Calculated properties

Calculations on CdAg2ZrS4 (I-4) with AM05 yield a computed band gap of 1.52 eV.
Calculations on a sheet of SrGe2As2 (R-3m) (2 layers) with HSEsol yield a surface electron affinity of 3.74 eV.
With DFT-r2SCAN, we obtain for monoclinic InPt4Rh (C2/m) a nearest neighbours (Pt–Pt) of 2.73 Å, a nearest neighbours (Rh–Pt) of 2.78 Å and a nearest neighbours (Rh–In) of 2.79 Å.
Calculations on rhombohedral BaPb2C2O6F2 (R-3m) with r²SCAN+rVV10 yield a formation energy of -2.18 eV per atom.
With DFT-r2SCAN, we obtain for orthorhombic MgAg2GeS4 (010) (Pmn21) (Ag2S2 termination above GeS) an outer atoms move out from slab middle (Ag) of -0.51 Å and an outer atoms move out from slab middle (S) of 0.12 Å.
With DFT-PBEsol, we obtain for orthorhombic IrCr (Pmma) a formation energy of -0.24 eV per atom.
With r²SCAN+rVV10, we obtain for triclinic C20H18I4N4O2 (P-1) a mean Bader basin volume (C) of 9.8 Å³, a mean Bader basin volume (H) of 6.3 Å³, a mean Bader basin volume (O) of 16.9 Å³, a mean Bader basin volume (N) of 18.2 Å³ and a mean Bader basin volume (I) of 46.0 Å³.
With r²SCAN+rVV10, we obtain for rhombohedral PtCs5Sb2 (R-3m) a states at the Fermi level per eV per atom of its element (Pt 5d) of 1.16, a states at the Fermi level per eV per atom of its element (Sb 5s) of 0.004 and a states at the Fermi level per eV per atom of its element (Sb 5p) of 1.25.